| formula | symmetry | system | method | remark | result |
|---|---|---|---|---|---|
| Sc5CoNi4 | P4/mmm | - | r2SCAN + spin-orbit coupling | - | orbital moments (spins along c, Co) 0.039 μB; orbital moments (spins along a, Co) 0.043 μB |
| LiAg2Sb | Cmcm | - | r²SCAN | - | density 7.71 g/cm³; energy above competing phases 42 meV/atom; cohesive energy 2.68 eV/atom; states at Fermi level 0.21 per eV per atom |
| Pd2Cu5Au | I4/mmm | - | r²SCAN | - | colour CIELAB (L*) 83; colour CIELAB (a*) 1; colour CIELAB (b*) 5; colour CIELAB (C*) 5 |
| Sr2Zn(BO3)2 | C2/m | - | r²SCAN | - | elastic constant (C46) 10.0 GPa |
| TaTi5C3 | R3 | - | MS0 | doubtful: it includes the strain energy of another functional's geometry | formation energy -0.62 eV/atom |
| CuAu7Al2 | I4/mmm | - | r²SCAN | - | computed band gap 0.00 eV |
| Rb3NaAg2H6 | P-3m1 | - | r²SCAN | - | electrons per atom (filled shells, Rb 4p) 6.0; band centre from the valence band top (filled shells, Rb 4p) -10.84 eV; electrons per atom (filled shells, Ag 4d) 9.9; band centre from the valence band top (filled shells, Ag 4d) -3.26 eV; electrons per atom (filled shells, H 1s) 1.5; band centre from the valence band top (filled shells, H 1s) -1.98 eV |
| W2MoSiC4 | P3m1 | P3m1 order with 10% unlike pairs | HSE | - | computed band gap 0.00 eV |
| Li5Ti4Nb5SiO25 | P1 | - | r²SCAN | - | electronic permittivity 4.75; lowest optical vibration 68 cm⁻¹; highest vibration at Γ, with the longitudinal shift 1054 cm⁻¹; largest principal refractive index 2.19; largest principal Born charge of Nb 8.64 e |
| Sr2NbVO6 | I4/m | - | r2SCAN+U | - | shear modulus 94.1 GPa; Young's modulus 238 GPa; Poisson ratio 0.27; density 5.54 g/cm³; hydrostatic bulk modulus 170 GPa; universal anisotropy index 0.19 |
| Fm-3m Cs2ZrCl6(111) on P21/m V2O5(001) | - | - | r2SCAN+rVV10 | - | work of separation 0.18 J/m²; shortest distance across 3.19 Å; interface dipole -0.40 eV |
| W2C(101) on top of Cu3AsS4(010) | - | - | r2SCAN+rVV10 | this method failed a lab check: work of separation | work of separation 3.37 J/m² |
| Zr5In3 | Cmmm | - | r²SCAN | - | states at the Fermi level 0.76 per eV per atom |
| K3Np2PuS6 | C2/m | - | r2SCAN+rVV10 | - | site moments (Np) 3.62 μB; site moments (Pu) 4.81 μB |
| Cs4TlBr6 | P4/mnc | - | r2SCAN+rVV10 | the magnetic order is undecided | magnetic moment 0.00 μB/atom |
| ThTe(100) on top of InNbO4(110) | - | - | r2SCAN+rVV10 | - | shortest distance across 2.18 Å; interface dipole 0.43 eV |
| RbZrCl5 | C2/c | - | r2SCAN+rVV10 | - | field gradient Vzz (Rb) -2.11 ×10²¹ V/m²; field gradient's asymmetry (Rb) 0.34; quadrupole coupling size (Rb) 6.81 MHz; highest NQR line (Rb) 3.47 MHz; field gradient Vzz (Zr) 17.1 ×10²¹ V/m²; field gradient's asymmetry (Zr) 0.24 |
| PbRhTeO6 | P-31c | - | r²SCAN | - | sizes of spin moments (with spin-orbit coupling, Rh) 0.45 μB |
| La12Al5Sn | Immm | - | r²SCAN | - | formation energy -0.33 eV/atom |
| Tm2Ta2C3 | C2/m | - | r²SCAN | - | formation energy -0.69 eV/atom |
| RhPt2Mg3 | P4/mmm | - | MACE-MPA-0 (machine-learned potential) | - | lowest optical phonon at the zone centre (negative if imaginary) 80.67 cm⁻¹ |
| Cs4Ag2TaSbTe8 | C2 | - | HSE | - | computed band gap 1.28 eV |
| ZnSnF4 | C2/c | - | GGA-PBEsol | - | formation energy -2.25 eV/atom |
| BiIn3S6 | P21/m | - | r2SCAN + spin-orbit coupling | - | undoped carriers of each sign (900 K) 1.9e+16 per cm³ |
| Ba3In(BO3)3 | R-3 | valence-band holes | r2SCAN + spin-orbit coupling | The holes are so heavy that they may hop rather than move in bands, which the calculation assumes | highest power factor over relaxation time (300 K) 7.8 ×10¹⁰ W/(m K² s); highest power factor over relaxation time (600 K) 7.9 ×10¹⁰ W/(m K² s); highest power factor over relaxation time (900 K) 7.4 ×10¹⁰ W/(m K² s) |
| Co2(OH)3Cl | C2/m | - | r2SCAN+U | - | elastic constant (C44) 17.4 GPa; elastic constant (C55) 23.0 GPa; elastic constant (C66) 38.4 GPa; elastic constant (C15) -0.6 GPa; elastic constant (C25) 5.1 GPa; elastic constant (C35) -10.9 GPa |
| Y2Bi2O7 | P21 | (001) slab, top layer O, then Bi, O and O, from the bulk band edges | r²SCAN | - | surface ionization energy 5.51 eV |
| YPd | Cmcm | - | BEEF-vdW | - | lowest optical phonon at the zone centre (negative if imaginary) 87.76 cm⁻¹ |
| Cr(100) on top of PbS(100) | - | - | r2SCAN+rVV10 | this method failed a lab check: work of separation | work of separation 1.65 J/m² |
| La8CoAg2 | C2/m | - | r²SCAN | - | field gradient Vzz (Co) -5.67 ×10²¹ V/m²; field gradient's asymmetry (Co) 0.46; quadrupole coupling size (Co) 57.6 MHz; highest NQR line (Co) 12.1 MHz; field gradient Vzz (Ag) 6.51 ×10²¹ V/m²; field gradient's asymmetry (Ag) 0.71 |
| Hg3Zn5S6Te2 | P3m1 | uniaxial strain ε = -0.5% along [0001] | r²SCAN | - | energy relative to the unstrained cell 0.169 meV/atom; uniaxial stress, positive in tension -0.453 GPa |
| AlRhO3 | P63/mmc | - | r²SCAN | - | shear modulus 116 GPa; Young's modulus 301 GPa; Poisson ratio 0.29; density 5.98 g/cm³; hydrostatic bulk modulus 242 GPa; universal anisotropy index 0.22 |